Simulation summary

When Ti5Ni3 (I4/mcm) is calculated with r2SCAN, the imaginary dielectric function ε_2 (interband only) at 3 eV is 19 and the imaginary dielectric function ε_2 (interband only) at 5 eV is 8.4.
When ScIrGa4Al (P4/mmm, no. 123) is calculated with r2SCAN, the Fermi-level DOS including spin-orbit effects is 0.29 per eV per atom.
We ran r2SCAN on Sc6Ge2BiTe3 (C2/m, no. 12) and found that its elastic tensor component C46 is -5.8 GPa.
When a neutral Se monovacancy in Ge2SeS (R3m, no. 160) (Se-rich) is calculated with r2SCAN+rVV10, the defect formation enthalpy ΔH_f is 2.20 eV.
We ran r2SCAN+rVV10 shifted to the HSE06 gap on Tl2ZnI4 (P21, no. 4) and found that its absorption threshold for vertical transitions at α = 1 μm⁻¹ is 3.70 eV, its calculated optical absorption onset relative to E_g is 0.15 eV, its absorption threshold for vertical transitions at α = 10 μm⁻¹ is 3.98 eV, its α_dir(589 nm) is 0.00 per μm and its photovoltaic efficiency limit of a 0.5 μm film from direct optical transitions is 0.6 %.
We ran r2SCAN+rVV10 on CuAuBr4 (C2/c, no. 15) and found that its formation energy relative to the convex hull is 28 meV atom⁻¹, its cohesive energy is 2.57 eV/atom, its density is 5.85 g/cm³ and its formation energy with SOC is -0.258 eV/atom.
We ran r2SCAN on a (01-12)-oriented Ca3CoRhO6 surface (R-3c, no. 167) (O termination above CaCo and, on the other side, O termination above Ca) and found that its averaged surface energy E_surf is 1.14 J/m^2 and its average of the principal surface stresses (mean of both faces, tension positive) is 1.0 N/m.
When Ba2ReNiO6 (Fm-3m, no. 225) is calculated with CHGNet 0.3.0 (machine-learned potential), the bulk modulus B is 111 GPa.
When Nb4BAs3 (P63/mmc) is calculated with PBEsol, the formation energy per atom is -0.75 eV/atom.
We ran r2SCAN on SrCa2LaPt (P4/mmm, no. 123) and found that its imaginary dielectric function ε_2 (interband only) at 0.5 eV is 51, its imaginary dielectric function ε_2 (interband only) at 0.75 eV is 33, its imaginary dielectric function ε_2 (interband only) at 1 eV is 23, its imaginary dielectric function ε_2 (interband only) at 1.25 eV is 21, its imaginary dielectric function ε_2 (interband only) at 1.5 eV is 18 and its imaginary dielectric function ε_2 (interband only) at 2 eV is 9.8.
When Hf2TiS6 (P-3m1, no. 164) (start: r²SCAN) is calculated with G0W0@r2SCAN, the smallest direct quasiparticle gap from G0W0 on top of r2SCAN is 1.50 eV and the offset of the smallest direct gap above the band gap in G0W0 starting from r2SCAN is 0.04 eV.
When YOF(0001) (R-3m)/WS2 monolayer is calculated with r2SCAN+rVV10 (remark: this method missed its lab check), the bulk-crystal DC dielectric constant of the film material in the thickness direction is 11.3 and the optical dielectric constant of the film's bulk crystal along the film normal is 3.11.
We ran r2SCAN-L on Zr substituting for Hf in Hf4Mn (I4/m) (1 in 20) and found that its density of electronic states g(E) within roughly 0.4 eV on either side of the Fermi level is 0.989 states/eV per atom.
We ran r2SCAN + spin-orbit coupling on CaCoZnP (P4/nmm, no. 129) and found that its anisotropy constant K is -0.20 MJ/m³, its magnetocrystalline anisotropy energy is -0.091 meV per magnetic atom and its magnetization due to electron spin is 0.07 T.
When Ga2S2Se (Cc, no. 9) (-2% biaxial strain in the (001) plane) is calculated with rSCAN, the calculated E_g^dir is 2.126 eV.
When SrCo2As2 (I4/mmm, no. 139) is calculated with r2SCAN, the density is 6.47 g/cm³, the decomposition energy (negative if stable) is -9 meV atom⁻¹, the cohesive energy is 4.01 eV/atom and the DOS at E_F is 0.51 per eV per atom.
We ran r2SCAN with HSE06 band edges on a W-on-Sb substitution in Li3SbO4 (P2/c, no. 13) and found that its acceptor level (0/-1) above E_v is 4.60 eV.
We ran r2SCAN+U on Cr2(SO4)3 (R-3) and found that its highest spin moment in any atom-centred sphere is 2.43 μ_B.
When CeO (Fm-3m) is calculated with r2SCAN+U, the net magnetization is 0.00 μ_B/atom.
We ran HSE06 on Ti3CoIr2Al6 (Cmmm, no. 65) (at 20 GPa) and found that its minimum optical phonon frequency ω_min at the Γ point (imaginary modes negative) is 129.6 cm⁻¹.
When a vacancy of O next to interstitial H in HfO2 (Pca21) is calculated with PBE0, the association energy for (V_O-H_i)[+3] from V_O[+2] + H_i[+1] (energy released on pairing) is -0.14 eV, the association energy for (V_O-H_i)[-1] from V_O[0] + H_i[-1] (energy released on pairing) is 0.72 eV and the association energy for (V_O-H_i)[-3] from V_O[-2] + H_i[-1] (energy released on pairing) is 0.54 eV.
When Be2GeSiN4 (I-42m, no. 121) (temperature: 300, grain: 20) is calculated with r2SCAN, the max. principal κ_L (300 K, BTE, r2SCAN) is 111.07 W m-1 K-1, the isotope-pure κ_ph at T = 300 K, averaged over directions (BTE, r2SCAN) is 122.36 W m-1 K-1, the 4ph scattering rate Γ_4ph normalised by the total rate for heat-carrying modes at 300 K (BTE with r2SCAN force constants) is 1.6 %, the cutoff MFP giving half of the total lattice thermal conductivity at 300 K by the BTE with the r2SCAN meta-GGA is 230.5 nm, the r2SCAN phonon thermal conductivity in the a direction at 300 K from Boltzmann transport theory is 111.07 W m-1 K-1 and the lattice contribution to the thermal conductivity along b at 300 K (Boltzmann transport, r2SCAN meta-GGA) is 111.07 W m-1 K-1.
When Nb3AsP6O24 (R3) is calculated with r2SCAN, the m_e* (∥ ab) is 7.2 m_0 and the electron mass parallel to the c-axis is 10 m_0.
When Rb3Ce2USe6 (C2/m, no. 12) is calculated with r2SCAN+rVV10, the Bader partial charge averaged over Rb sites is 0.79 e, the Bader partial charge averaged over Ce sites is 1.81 e, the Bader partial charge averaged over U sites is 1.86 e and the Bader partial charge averaged over Se sites is -1.31 e.
We ran r2SCAN on Ca4AgAu3 (I4/mmm, no. 139) and found that its ρλ along the worst axis is 10.5 ×10⁻¹⁶ Ω m².
We ran r2SCAN+rVV10 with HSE06 band edges on a Te monovacancy in BaTeS3 (Pnma, no. 62) and found that its ZPL for capture of a valence-band hole (initial charge state -4) is 1.72 eV, its Franck-Condon shift d_FC for capture of a hole by a center of charge -4 is 0.36 eV, its avg. phonon energy (h⁺ capture at q = -4) is 20 meV, its Huang–Rhys factor S (lower bound, hole capture, q = -4) is 17.7, its classical energy barrier for hole capture by multiphonon emission at charge -4 is 1.30 eV and its peak emission energy E_em for hole capture at charge -4 (if radiative) is 1.36 eV.
We ran HSE06 on LaSiO3F (P-62c, no. 190) and found that its high-frequency dielectric constant is 2.98, its n is 1.73, its optical birefringence is 0.004, its sub-bandgap reflectance is 0.071 and its electronic polarisability is 7.48 Å³ per formula unit.
When CaLi (Pm-3m) is calculated with RPA@r2SCAN, the formation energy per atom is 0.01 eV/atom.
We ran HSE06 on BiPSe3 (P21/m) and found that its calculated bandgap energy is 0.67 eV.
We ran r2SCAN on K4MgZnSn2 (C2/m, no. 12) and found that its magnitude of e²qQ/h at the Mg site is 19.9 MHz, its frequency of the uppermost Mg NQR line is 5.95 MHz, its Zn-site V_zz is -12.4 ×10²¹ V/m², its η of the EFG at Zn is 0.13, its magnitude of e²qQ/h at the Zn site is 36.5 MHz and its frequency of the uppermost Zn NQR line is 10.9 MHz.
When Na on Pd's site in Na2PdP2O7 (C2/c) is calculated with r2SCAN with HSE06 band edges (remark: further charges may be stable), the zero-phonon line for electron capture in charge state 0 is 2.21 eV, the d_FC (electron capture, initial charge state 0) is 0.90 eV, the average phonon energy for electron capture in charge state 0 is 93 meV, the Huang–Rhys factor (lower bound) for electron capture in the 0 charge state is 9.7, the classical barrier for electron capture by multiphonon emission at a center of charge 0 is 0.48 eV and the luminescence band maximum for radiative capture of an electron by the defect with charge 0 is 1.31 eV.
When Ba2Cu2US5 (C2/m) (at 300 K) is calculated with r2SCAN, the lattice thermal conductivity κ_L of an individual 100 nm crystallite along the a axis is 1.2 W m-1 K-1, the κ_L along b in a single 100 nm grain is 2.3 W m-1 K-1 and the intragrain lattice thermal conductivity along c for a grain size of 100 nm is 1.3 W m-1 K-1.